{"compound": "BaHSb", "space_group": "No. 160", "method": "PBEsol", "atomic volume [A^3/atom]": 29.0}
{"compound": "NiP3Si2", "space_group": "No. 44", "system": "+1% axial strain in the [100] direction", "method": "r2SCAN", "atomic volume [A^3/atom]": 17.2}
{"compound": "AsGe4Sb3Sr2", "space_group": "No. 8", "system": "at the lattice parameters of Sr2Sn4Sb3As", "method": "PET-OMAD-S (machine-learned potential)", "remark": "without LO-TO splitting", "highest phonon wavenumber at q = 0 (without LO–TO splitting) [cm⁻¹]": 168}
{"compound": "HgPd7", "space_group": "No. 225", "method": "HSE06", "softest optical mode frequency at q = 0 (negative if unstable) [cm⁻¹]": 79.00}
{"compound": "half-Heusler RhSbTi(100) slab", "system": "top layer a half layer of Rh, then TiSb, from the bulk band edges", "method": "HSE06", "valence band maximum below the vacuum level [eV]": 4.53}
{"compound": "AlH2Na3O9P2", "space_group": "No. 12", "method": "r2SCAN", "single-crystal elastic constant C11 [GPa]": 118, "single-crystal elastic constant C12 [GPa]": 39.6, "single-crystal elastic constant C13 [GPa]": 48.4, "single-crystal elastic constant C22 [GPa]": 143, "single-crystal elastic constant C23 [GPa]": 42.0, "single-crystal elastic constant C33 [GPa]": 87.6}
{"compound": "ordered Ba0.5Sr0.5Zn", "space_group": "No. 26", "method": "r2SCAN", "atomic volume [A^3/atom]": 33.4}
{"compound": "ordered CdTe0.25Se0.75", "space_group": "No. 25", "method": "r2SCAN", "one-dimensional √⟨u²⟩ for Se at 0 K [pm]": 4.7, "one-dimensional √⟨u²⟩ for Se at room temperature [pm]": 13.4, "one-dimensional √⟨u²⟩ for Cd at 0 K [pm]": 4.9, "one-dimensional √⟨u²⟩ for Cd at room temperature [pm]": 15.6, "one-dimensional √⟨u²⟩ for Te at 0 K [pm]": 4.3, "one-dimensional √⟨u²⟩ for Te at room temperature [pm]": 13.8}
{"compound": "NaAuH3", "space_group": "P-1", "method": "HSE06", "calculated smallest direct gap [eV]": 2.71, "calculated band gap including spin-orbit coupling [eV]": 2.42, "calculated min. direct gap (incl. SOC) [eV]": 2.55}
{"compound": "CaP4Sr2", "space_group": "No. 43", "method": "r2SCAN+SOC", "remark": "The undoped crystal's own electrons and holes change the coefficient by 10 μV/K or more up to 10¹⁸ per cm³ at 900 K, and the second set's often at heavier doping and lower temperature too. Those values hang on the gap, and on giving electrons and holes the same relaxation time. r2SCAN usually makes a gap too narrow. HSE06 gives these bands a gap of 1.50 eV", "Seebeck coefficient α at 600 K without doping [μV K⁻¹]": -498, "Seebeck coefficient α at 900 K without doping [μV K⁻¹]": -353}
{"compound": "TiNbNi2Zn2", "space_group": "P-3m1", "system": "at 20 GPa", "method": "HSE06", "remark": "doubtful", "average DOS within approximately ±0.2 eV of the Fermi level [states/eV per atom]": 0.320}
{"compound": "O5STe", "space_group": "No. 2", "method": "r2SCAN", "atomic volume [A^3/atom]": 13.8}
{"compound": "Al(100) grown on ScB12(100), coincidence cell 2", "method": "r2SCAN+rVV10", "W_sep [J m-2]": 2.61, "d_min (film–substrate) [angstrom]": 2.13, "work function of Al minus that of ScB12 [eV]": -0.574}
{"compound": "Ca2FeO6W", "space_group": "No. 2", "method": "r2SCAN+U", "atomic volume [A^3/atom]": 11.9}
{"compound": "MoP3TaZr", "space_group": "No. 146", "method": "PBEsol", "softest optical mode frequency at q = 0 (negative if unstable) [cm⁻¹]": 161.8}
{"compound": "tetragonal HfO3Sr", "space_group": "No. 140", "system": "Hf–Sr antisite pair, charge: 0", "method": "r2SCAN", "swap energy ΔE_swap for two nearby atoms [eV]": 4.30}